At the DFT (r2SCAN) level, In4Sr3Ge4 (Immm) shows a spectral width of the hyperbolic regime of 0.00 eV and an interband ε2 averaged over 800–2500 nm of 39. At the DFT (r2SCAN) level, Al3PdBa (I4mm) shows a spectral width of the hyperbolic regime of 0.00 eV and an interband ε2 averaged over 800–2500 nm of 36. At the r2SCAN+rVV10 level, La4IrPTe2 (P2/m) shows a spectral width of the hyperbolic regime of 0.10 eV and an interband ε2 averaged over 800–2500 nm of 5.9. At the DFT (r2SCAN) level, Ni5Ir3 (P4/mmm) shows a spectral width of the hyperbolic regime of 0.00 eV and an interband ε2 averaged over 800–2500 nm of 72. According to DFT (r2SCAN), Sn7InBa2 (P-4m2) has a spectral width of the hyperbolic regime of 0.06 eV and an interband ε2 averaged over 800–2500 nm of 31. According to DFT (r2SCAN), Sc2Ag2Ga3 (Cmcm) has a spectral width of the hyperbolic regime of 0.00 eV and an interband ε2 averaged over 800–2500 nm of 34. At the DFT (r2SCAN) level, InNi2Tm2 (Cmmm) shows a spectral width of the hyperbolic regime of 0.00 eV and an interband ε2 averaged over 800–2500 nm of 34. According to DFT (r2SCAN), Ba3In4Ge4 (Immm) has a spectral width of the hyperbolic regime of 0.00 eV and an interband ε2 averaged over 800–2500 nm of 34. At the DFT (r2SCAN) level, Ir2KAs2 (I4/mmm) shows a spectral width of the hyperbolic regime of 0.21 eV and an interband ε2 averaged over 800–2500 nm of 3.4. At the DFT (r2SCAN) level, AlZn2Ni3 (P4/mmm) shows a spectral width of the hyperbolic regime of 0.00 eV and an interband ε2 averaged over 800–2500 nm of 18. According to DFT (r2SCAN), In7Ba (P4/mmm) has a spectral width of the hyperbolic regime of 0.00 eV and an interband ε2 averaged over 800–2500 nm of 36. According to DFT (r2SCAN), Al3Zn2Ag2 (P21/c) has a spectral width of the hyperbolic regime of 0.00 eV and an interband ε2 averaged over 800–2500 nm of 76. According to r2SCAN+U+rVV10, VO2Te (C2/m) has a spectral width of the hyperbolic regime of 2.97 eV and an interband ε2 averaged over 800–2500 nm of 2.4. According to DFT (r2SCAN), Ga6In (P4/nbm) has a spectral width of the hyperbolic regime of 0.00 eV and an interband ε2 averaged over 800–2500 nm of 121. According to DFT (r2SCAN), InHf4SiC2 (P-6m2) has a spectral width of the hyperbolic regime of 0.00 eV and an interband ε2 averaged over 800–2500 nm of 29. According to DFT (r2SCAN), Ag2RhMg8 (C2/m) has a spectral width of the hyperbolic regime of 0.00 eV and an interband ε2 averaged over 800–2500 nm of 40.